DFT results

r2SCAN gives tetragonal FeRh2 (I4_1/amd, tetragonal) a net magnetic moment μ of 0.00 μ_B/atom.

rev-vdW-DF2 predicts that tetragonal Ti2Co (I4/mmm, tetragonal) has a net magnetic moment μ of 0.06 μ_B/atom.

LDA gives orthorhombic Ta2Fe2Ir3Rh (Fmmm, orthorhombic) a net magnetic moment μ of 0.32 μ_B/atom.

HSE06 gives BaB2O4 (R3c) a net magnetic moment μ of 0.00 μ_B/atom.

r²SCAN+U gives tetragonal chromium tetrafluoride (I4_1md, tetragonal) a net magnetic moment μ of 0.00 μ_B/atom.

r2SCAN predicts that tetragonal Fe2PdAl3 (P4/mmm, tetragonal) has a net magnetic moment μ of 0.00 μ_B/atom.

r²SCAN+rVV10 predicts that monoclinic Rb2NpPu2S6 (C2/m, monoclinic) has a net magnetic moment μ of 0.00 μ_B/atom.

r²SCAN+U gives trigonal K3Zn2CoF9 (P-3m1, trigonal) a net magnetic moment μ of 0.00 μ_B/atom.

r²SCAN+U+rVV10 predicts that triclinic PtTiSF6 (P-1, triclinic) has a net magnetic moment μ of 0.00 μ_B/atom.

r²SCAN+U predicts that monoclinic TlCeBr4 (C2/c, monoclinic) has a net magnetic moment μ of 0.17 μ_B/atom.

r²SCAN+rVV10 predicts that Eu2Br5 (P21/m) has a net magnetic moment μ of 1.86 μ_B/atom.

r2SCAN predicts that monoclinic LiTa5Os4 (C2/m, monoclinic) has a net magnetic moment μ of 0.00 μ_B/atom.

Measurements on FeNi2Ga (orthorhombic martensite) find a saturation moment per atom of 0.792 μB (5 K). PBEsol+SOC predicts that FeNi2Ga (P4/mmm) has a net magnetic moment μ of 0.76 μ_B/atom.

HSE06+D3 gives monoclinic CuCdGaS3 (Cm, monoclinic) a net magnetic moment μ of 0.00 μ_B/atom.

r2SCAN gives FeNi2Rh9 (P4/mmm) a net magnetic moment μ of 0.78 μ_B/atom.

r2SCAN gives La3OsO8 (P-1) a net magnetic moment μ of 0.00 μ_B/atom.

r2SCAN gives hexagonal SrRu2O6 (P6_3/mcm, hexagonal) a net magnetic moment μ of 0.00 μ_B/atom.

optB88-vdW predicts that orthorhombic TiAlO3 (Pnma, orthorhombic) (+4.5% biaxial strain in the (001) plane) has a net magnetic moment μ of 0.20 μ_B/atom.

r²SCAN+rVV10 predicts that monoclinic ZrW2O7 (Pc, monoclinic) has a net magnetic moment μ of 0.00 μ_B/atom.

r2SCAN predicts that beta-Ti3Au has a net magnetic moment μ of 0.00 μ_B/atom.

HISS gives monoclinic AcCuF6 (C2/m, monoclinic) a net magnetic moment μ of 0.00 μ_B/atom.

r2SCAN predicts that tetragonal V14Al (P4_2/mnm, tetragonal) has a net magnetic moment μ of 0.00 μ_B/atom.

r2SCAN gives hexagonal Ti5Si3C (P6_3/mcm, hexagonal) a net magnetic moment μ of 0.00 μ_B/atom.

r²SCAN+rVV10 predicts that monoclinic ordered K0.5Na0.5CeSe2 (P2/m, monoclinic) has a net magnetic moment μ of 0.00 μ_B/atom.

r²SCAN+rVV10 gives ZrFe4Pd (F-43m) a net magnetic moment μ of 1.60 μ_B/atom.

r2SCAN predicts that ScZrCoZn (P4mm) (+4.5% shear strain between [001] and [100]) (remark: doubtful: two programs disagree under PBEsol) has a net magnetic moment μ of 0.20 μ_B/atom.

r²SCAN+rVV10 gives triclinic NaSeBr4 (P-1, triclinic) a net magnetic moment μ of 0.00 μ_B/atom.

r2SCAN predicts that La5Cu2In (I4/mcm) has a net magnetic moment μ of 0.10 μ_B/atom.

r2SCAN gives V2Pt9Ag (P4/mmm) a net magnetic moment μ of 0.00 μ_B/atom.

r2SCAN predicts that monoclinic BaIn2ZrSe6 (C2, monoclinic) has a net magnetic moment μ of 0.00 μ_B/atom.

r2SCAN gives tetragonal SrCdO2 (I4_1/amd, tetragonal) a net magnetic moment μ of 0.00 μ_B/atom.

r²SCAN+rVV10 gives monoclinic Cu2Hg2SnO5 (C2/c, monoclinic) a net magnetic moment μ of 0.00 μ_B/atom.